Formula & Symmetry & Case & Method & Remark & Result \\
\hline
BaCu2Sn2 & I4/mmm & - & r2SCAN & - & electronic DOS at the Fermi energy 0.38 per eV per atom \\
wurtzite AlN & P63mc & Be on Al's site next to a vacancy of Al & HSE06 & Be_Al–v_Al(+2) can rearrange into a lower defect; the host may rearrange around Be_Al–v_Al(+2); Be_Al–v_Al can rearrange into a lower defect; shallow levels aren't counted & highest stable charge state q_max 2 e \\
BiSbNb2O8 & P-1 & - & PBEsol & - & static ε_r 38 \\
Mg2HfPt9 & P4/mmm & - & r2SCAN & - & formation enthalpy -0.8 eV atom⁻¹ \\
Dy2TeS2 & Immm & - & r2SCAN & - & high-frequency dielectric constant ε_∞ (r2SCAN) 6.20 \\
Ag2Te4O11 & P-1 & - & HSE06 & without LO-TO splitting & highest optical phonon frequency at Γ 821 1/cm \\
Pd12Ag3Au & P4/mmm & - & r2SCAN & - & Pd 4d PDOS at E_F (states/eV/Pd atom) 1.20; Ag 4d PDOS at E_F (states/eV/Ag atom) 0.054; Au 5d PDOS at E_F (states/eV/Au atom) 0.13 \\
Al2Mo3O12 & Pbcn & - & r2SCAN & - & specific heat at constant volume at 298 K 0.559 J/g·K \\
Y2Ti4Ga3N3 & C2/c & - & r2SCAN & - & V/N 14 Å3/atom \\
W2SiP & P4mm & - & r2SCAN & - & interband ε_2 at 3 eV 17; interband ε_2 at 5 eV 18 \\
HgTi2Br6 & C2/m & - & r2SCAN+U+rVV10 shifted to the HSE06 gap & - & refractive index at 589 nm in a direction 42° from the a axis 2.12; n (E ∥ b, λ = 589 nm) 2.17; n at 589 nm along the indicatrix axis 44° from the crystallographic c axis 2.47 \\
Eu2Rh2Al8SiGe3 & I4mm & at 16 GPa & PBEsol & doubtful & spin polarisation near the Fermi level 61.13 % \\
orthorhombic Sr2ScGaO5 & - & - & HSE06, on the structure from r2SCAN & - & HSE06 electronic dielectric constant 3.46 \\
Cu2GaAlS4 & I-42m & - & r2SCAN & signs depend on the cell's orientation & piezoelectric constant d14 -1.7 pC/N; piezoelectric constant d36 -1.0 pC/N \\
rhombohedral Al2O3(01-12) with a rhombohedral FeBO3(10-11) overlayer, coincidence cell 2 & - & - & r2SCAN+rVV10 & - & work of separation (WoS) 1.45 J/m^2; shortest distance across the interface 1.85 Å; interface dipole potential 0.513 eV \\
CaSn2S5 & P-1 & - & r2SCAN+rVV10 & - & formation enthalpy -0.9 eV atom⁻¹ \\